We ran r2SCAN meta-GGA on SrBi2ScO6 in R3, no. 146 and found that its net magnetic moment is 0.10 μB/atom.
We ran r²SCAN+rVV10 on KEuPS4 in P21/m, no. 11 and found that its net magnetic moment is 1.00 μB/atom.
We ran r2SCAN meta-GGA on Fe8Co2Ge in C2/m, no. 12 and found that its net magnetic moment is 2.27 μB/atom.
We ran r2SCAN meta-GGA on Hf3Zr3CrBi2 in P-62m, no. 189 and found that its net magnetic moment is 0.29 μB/atom.
When Hg2SiSF6 in Fd-3m, no. 227 is calculated with r2SCAN meta-GGA, the net magnetic moment is 0.00 μB/atom.
We ran r2SCAN meta-GGA on BiNi9TeS8 in P4/mmm, no. 123 and found that its net magnetic moment is 0.00 μB/atom.
When Gd6BiO12 in R-3, no. 148 is calculated with r2SCAN meta-GGA, the net magnetic moment is 2.16 μB/atom.
We ran r2SCAN meta-GGA on Nb6AlSn in Pm-3, no. 200 and found that its net magnetic moment is 0.17 μB/atom.
We ran r2SCAN meta-GGA on TiTaCrRu in P4mm and found that its net magnetic moment is 0.19 μB/atom.
We ran r2SCAN meta-GGA on RbAu5 in P6/mmm, no. 191 and found that its net magnetic moment is 0.00 μB/atom.
We ran r²SCAN+U on CuMgP2O7 in P21/c, no. 14 and found that its net magnetic moment is 0.00 μB/atom.
When Ba3NiSb2O9 in P63/mmc is calculated with r²SCAN+U, the net magnetic moment is 0.00 μB/atom.
When VCu5 in Cmmm, no. 65 is calculated with r2SCAN meta-GGA (remark: not the ground state), the net magnetic moment is 0.44 μB/atom.
When Ni8GaSn8O3(BO3)15 in R3, no. 146 is calculated with r²SCAN+U (remark: the magnetic order is undecided), the net magnetic moment is 0.00 μB/atom.
When an ultrathin sheet of manganese disulfide in P-3m1, no. 164 (1 ML) is calculated with rVV10, the net magnetic moment is 0.98 μB/atom.
When PuCoC2 in Amm2 is calculated with DFT (PBEsol), the net magnetic moment is 1.19 μB/atom.
When Cd2ZnGa3As3S3 in Pmm2, no. 25 is calculated with r2SCAN meta-GGA, the net magnetic moment is 0.00 μB/atom.
We ran r2SCAN meta-GGA on Zr3NbCo8 in R3m and found that its net magnetic moment is 0.79 μB/atom.
We ran r²SCAN+rVV10 on Cs2TlAs3P4 in Pnma, no. 62 and found that its net magnetic moment is 0.00 μB/atom.
We ran r²SCAN+rVV10 on MgCdHfO4 in P4122, no. 91 and found that its net magnetic moment is 0.00 μB/atom.
When CoMn2N2 in I4/mmm is calculated with r2SCAN meta-GGA, the net magnetic moment is 0.00 μB/atom.
We ran r²SCAN+U on Rb3SrNi2F9 in P-3m1, no. 164 and found that its net magnetic moment is 0.00 μB/atom.
When ZnFeO2 in P42/mmc, no. 131 is calculated with r²SCAN+U, the net magnetic moment is 0.00 μB/atom.
We ran r2SCAN meta-GGA on LaRhIrAs2 in P4/nmm and found that its net magnetic moment is 0.00 μB/atom.